- rhombohedral Al6As5GaP2 [R3m]: PET-MAD-S 1.6 (machine-learned potential) minimum optical phonon frequency ω_min at the Γ point (imaginary modes negative) 39.75 cm-1, Tr(κL)/3 at 300 K 42.19 W/(m·K), κ_lat ⊥ c at 300 K 48.47 W/(m·K), κL along the c axis at 300 K 29.63 W/(m·K), direction-averaged lattice contribution to the thermal conductivity at 300 K with every element isotopically pure 42.47 W/(m·K)
- orthorhombic Al2B2BaO7 [Cmcm]: SevenNet-l3i5 (machine-learned potential) minimum optical phonon frequency ω_min at the Γ point (imaginary modes negative) 71.76 cm-1
- La3RhAg2In3 [P-62m]: PET-OMAD-S (machine-learned potential) minimum optical phonon frequency ω_min at the Γ point (imaginary modes negative) -52.88 cm-1
- trigonal AgIn9Ni5 [P31m]: DFT-PBEsol minimum optical phonon frequency ω_min at the Γ point (imaginary modes negative) 47.40 cm-1
- monoclinic BiGa2SbSe4Te2 [Cm], fixed In2BiSbSe4Te2 cell: rVV10 minimum optical phonon frequency ω_min at the Γ point (imaginary modes negative) 27.57 cm-1
- tetragonal AuPt2Zn3 [P4/mmm], at 4.5 GPa: DFT (r2SCAN) minimum optical phonon frequency ω_min at the Γ point (imaginary modes negative) 49.11 cm-1
- orthorhombic CdS2SeZn2 [Cmc21]: DFT (r2SCAN) minimum optical phonon frequency ω_min at the Γ point (imaginary modes negative) 51.17 cm-1
- cubic AuMg2Sc [F-43m]: hybrid DFT (HSE06) minimum optical phonon frequency ω_min at the Γ point (imaginary modes negative) 108.8 cm-1
- hexagonal AsCuZn [P63mc], biaxially strained by +2.4% in the (11-20) plane: PET-MAD-S 1.6 (machine-learned potential) minimum optical phonon frequency ω_min at the Γ point (imaginary modes negative) 35.73 cm-1
- orthorhombic Co2Mo [Cmcm], at 15 GPa: DFT-PBEsol minimum optical phonon frequency ω_min at the Γ point (imaginary modes negative) 137.9 cm-1
- MgZnPb2As4 [I-4], on the lattice of MgZnSn2As4: DFT-PBEsol minimum optical phonon frequency ω_min at the Γ point (imaginary modes negative) 33.80 cm-1
- rhombohedral Al3Mo2Ni [R-3m]: DFT (r2SCAN) minimum optical phonon frequency ω_min at the Γ point (imaginary modes negative) 141.0 cm-1
- orthorhombic AlN7Sc6 [Immm], biaxially strained by -1.6% in the (001) plane: DFT (r2SCAN) minimum optical phonon frequency ω_min at the Γ point (imaginary modes negative) 114.3 cm-1
- monoclinic BiIn3Se6 [Pm], fixed BiSb3Se6 cell: rVV10 minimum optical phonon frequency ω_min at the Γ point (imaginary modes negative) 28.44 cm-1
- orthorhombic CuLa2Pt [Amm2]: hybrid DFT (HSE06) minimum optical phonon frequency ω_min at the Γ point (imaginary modes negative) 69.71 cm-1
- monoclinic P2SSe2 [C2/m]: r2SCAN+D3(BJ) minimum optical phonon frequency ω_min at the Γ point (imaginary modes negative) -79.88 cm-1